DFT (PBEsol) gives La2FeAlC (lanthanum iron aluminum carbide) (#123) a total spin moment per formula unit of 0.29 μB.
r2SCAN meta-GGA gives Mn2IrCuSb2 (manganese iridium copper antimonide) (#122) a total spin moment per formula unit of 8.13 μB.
r2SCAN meta-GGA predicts that La3Sn4 intermetallic (#63) has a total spin moment per formula unit of 0.00 μB.
PBEsol+SOC gives HfVP (hafnium vanadium phosphide) (#189) a total spin moment per formula unit of 0.79 μB.